Calculations on MnF2 (Pa-3) (at 300 K) with r2SCAN+U yield a heat-carrier mean free path (median) of 5.0 nm, a median heat-carrier speed of 2.5 km s⁻¹ and a median lifetime of the phonons responsible for heat conduction of 2.0 ps. Calculations on CoFeS₂ (Aem2) (evaluated at temperature T = 600 K) with r2SCAN+rVV10 yield a heat-carrier mean free path (median) of 21 nm, a median heat-carrier speed of 2.3 km s⁻¹ and a median lifetime of the phonons responsible for heat conduction of 8.6 ps.